Simulation summary

orthorhombic ZrTi$_{3}$Sb$_{2}$ [Pmc2$_{1}$] by DFT-r2SCAN → nearest neighbours (Ti–Sb) 2.81 Å, nearest neighbours (Ti–Ti) 2.86 Å, nearest neighbours (Zr–Sb) 2.96 Å
monoclinic In$_{5}$Ga$_{3}$S$_{8}$ [Pm] by DFT-HSE06 (remark: doubtful: it includes the strain energy of another functional's geometry) → formation energy -0.60 eV/atom
wurtzite-stannite CCdTS by DFT-HSE06 → calculated least direct gap 1.14 eV, calculated band gap with spin-orbit coupling 1.13 eV, calculated least direct gap with spin-orbit coupling 1.13 eV; vs experiment: Cu2CdSnS4 (stannite, I-42m): band gap = 1.29 eV (direct), band gap = 1.24 eV (300 K, direct, average or recommended value)
PbCdMnF6 [P-31c] by r2SCAN+U → energy above hull 46 meV/atom, density 5.58 g/cm³, formation energy with spin-orbit coupling -2.588 eV/atom